Q: What does r2SCAN meta-GGA give for CoCu3Sn4 (space group P-3m1)?
A: The cell volume V (Z = 1) is 144.3 Å³ and the volume per atom is 18.04 Å³.

Q: What does r2SCAN meta-GGA give for InGa4P4Sb (space group No. 8)?
A: The cell volume V (20 atoms) is 456.6 Å³.

Q: What does PET-OMAD-S (machine-learned potential) give for Hf6W6BiSb3 (space group R3)?
A: The cell volume V (hexagonal axes, Z = 3) is 887.6 Å³.

Task: estimate the r2SCAN meta-GGA result for SrLaCrTcO6 (space group No. 146).
Answer: cell volume V (hexagonal axes) 361.2 Å³, number of formula units Z 3 and volume per atom 12.04 Å³

Q: What does r²SCAN+rVV10 give for Be2PoTe (space group No. 115)?
A: The cell volume V (Z = 1) is 94.56 Å³.

Task: estimate the PET-OMat-S (machine-learned potential) result for Y4Co2InGa3 (space group Cm).
Answer: cell volume V 426.3 Å³ and number of formula units Z 2

Q: What does DFT (PBEsol) give for Al3P2Sb (space group No. 156)?
A: The cell volume V is 138.9 Å³ and the number of formula units Z is 1.

Q: What does MS2 give for Ag2GeS3 (space group No. 36)?
A: The cell volume V (24 atoms) is 529.7 Å³.

Q: What does r2SCAN meta-GGA give for calcium pyroborate (Ca2B2O5) (space group No. 2)?
A: The cell volume V (18 atoms) is 219.4 Å³.

Task: estimate the r2SCAN meta-GGA result for YCoSi2 (space group No. 63).
Answer: cell volume V (16 atoms) 257.4 Å³

Task: estimate the r²SCAN+rVV10 result for PtSn2O6 (space group No. 136).
Answer: cell volume V 209.2 Å³ and number of formula units Z 2

Task: estimate the rSCAN result for NbVMo2 (space group No. 123).
Answer: cell volume V (4 atoms) 62.03 Å³ and volume per atom 15.51 Å³